DFT results

crystal  symmetry  system  functional  result
TiPN3  Amm2  for T = 600 K  DFT (r2SCAN)  median mean free path of heat-carrying phonons 6.2 nm; median group speed of heat-conducting phonon modes 5.4 km/s; median lifetime of the phonons responsible for heat conduction 0.95 ps
NaNbSb  P4/nmm  -  r²SCAN+rVV10  shear modulus G 23 GPa; elastic modulus 59 GPa
C11b Hf2Cu  -  -  PBE+D3  formation energy from the elements -0.14 eV atom⁻¹
SrRh2Si2  I4/mmm  -  DFT (r2SCAN)  plasma energy 4.33 eV; Fermi velocity vF (rms) 7.01 ×10⁵ m/s; product of resistivity and mean free path 19.2 ×10⁻¹⁶ Ω m²; minimum plasma energy ħω_p 3.88 eV; largest principal value of ωp 5.11 eV; figure of merit ρλ along the optimal transport axis 16.1 ×10⁻¹⁶ Ω m²